Computed values

Crystal; Symmetry; Functional; Remark; Energy of mixing from PbO2 and MoO2 in the P42/mnm structure [meV/atom]
Mo3PbO8; Immm; SevenNet-l3i5 (machine-learned potential); doubtful: the cell and its end members may not have kept one structure; 2.353